We ran r2SCAN+rVV10 on C₈H₁₂BClN₄Se₂Zn (P1̄, #2) and found that its ΔE(VB1–VB2) is 0.13 eV.